DFT-r2SCAN gives trigonal Sn<sub>4</sub>Si<sub>3</sub>C [P3m1] a formation energy of 0.45 eV per atom. AM05 predicts that trigonal CVMo [P3m1] (superlattice with 3/3 periodicity) has a volume of 11.5 Å³ per atom. DFT-HSE06 gives a CuAlSe<sub>2</sub>(110) [I-42d]/MgSiAs<sub>2</sub>(110) [I-42d] heterostructure (remark: this method missed its lab check) a valence offset (film less substrate) of -0.14 eV and a conduction offset (film less substrate) of 0.41 eV. DFT-r2SCAN predicts that monoclinic Ti<sub>3</sub>S<sub>4</sub> [C2/m] has a volume of 17.2 Å³ per atom. DFT-r2SCAN predicts that Al2Ge2O7 [C2/c] has a specific heat at 300 K of 0.593 J/(g K). r2SCAN+U+rVV10 predicts that triclinic Cu<sub>3</sub>Cr<sub>2</sub>F<sub>17</sub> [P-1] has a calculated band gap of 0.62 eV. DFT-r2SCAN gives tetragonal BaY<sub>2</sub>MnS<sub>5</sub> [I4/mcm] a bulk modulus of 67 GPa. DFT-r2SCAN gives monoclinic La<sub>5</sub>Ta<sub>2</sub>O<sub>12</sub> [C2/m] a largest spin moment within a sphere of 0.16 μB.